First-principles data

Task: estimate the r2SCAN+rVV10 with HSE06 band edges result for a film of Ti3Se4(10-10) on hexagonal MoS2(0001) (remark: this method failed a lab check: a barrier's change between two metals on one substrate).
Answer: electron barrier 0.346 eV and hole barrier 1.10 eV

Task: estimate the r2SCAN with HSE06 band edges result for Ge(111) covered by NbAl3 (remark: this method failed its lab check).
Answer: electron barrier 0.69 eV and hole barrier -0.03 eV

Q: What does r2SCAN with HSE06 band edges give for AlAs(001) covered by W (remark: this method failed a lab check: a barrier's change between two contacts on one III–V crystal; this method failed a lab check: a barrier's change between two nitrides or other such compounds on Si or Ge)?
A: The electron barrier is 1.08 eV and the hole barrier is 0.91 eV.

Q: What does r2SCAN with HSE06 band edges give for Ge(110) covered by Ta?
A: The electron barrier is 0.694 eV and the hole barrier is -0.0417 eV.
Measurements on Ta on Ge find a Schottky barrier for electrons of 0.552 eV (n-type, sputtered, no nitrogen).

Task: estimate the r2SCAN+rVV10 with HSE06 band edges result for a film of VN(100) on LiCoO2(10-14) (remark: this method failed a lab check: a barrier's change between two metals on one substrate).
Answer: electron barrier 1.21 eV and hole barrier 3.05 eV

Q: What does r2SCAN+rVV10 with HSE06 band edges give for a film of YZn(100) on NaF(100) (remark: this method failed a lab check: a barrier's change between two metals on one substrate)?
A: The electron barrier is 3.07 eV and the hole barrier is 5.77 eV.

Q: What does r2SCAN+rVV10 with HSE06 band edges give for a film of TiN(100) on TbNiSb(100) (remark: this method failed a lab check: a barrier's change between two metals on one substrate; 4f levels left out)?
A: The electron barrier is 0.164 eV and the hole barrier is 0.283 eV.

Q: What does r2SCAN with HSE06 band edges give for InAlP2(001) covered by PdAs2 (remark: this method failed its lab check)?
A: The electron barrier is 1.33 eV and the hole barrier is 0.90 eV.